Computed values

antiperovskite Co4N was studied in SevenNet-0 (machine-learned potential), where its cell volume V equals 51.64 Å³ and its number of formula units Z equals 1.
K2TeO3 (space group P-3) was studied in DFT (PBEsol), where its conventional cell volume equals 237.0 Å³ and its number of atoms in the cell equals 12.
Within r2SCAN meta-GGA, UMn2Si2 (space group I4/mmm) is found to have a unit cell volume of 166.6 Å³ and a number of atoms in the cell of 10.
Within DFT (PBE), W2CrAlN2 (space group P4mm) is found to have a unit-cell volume (Z = 1) of 69.09 Å³ and a volume per atom of 11.51 Å³.
Within r2SCAN meta-GGA, BaS3 (space group P-421m) is found to have a conventional cell volume (8 atoms) of 200.9 Å³.
ScGaWO6 (space group P-31c) was studied in DFT (PBEsol), where its cell volume V (Z = 2) equals 200.3 Å³.
Within r2SCAN meta-GGA, Na3Al2(PO4)3 (space group C2/c) is found to have a unit cell volume of 878.4 Å³ and a number of atoms in the cell of 80.
Within r2SCAN meta-GGA, TaO(PO4) (space group Pnma) is found to have a volume of the unit cell (Z = 4) of 408.5 Å³ and a volume per atom of 14.59 Å³.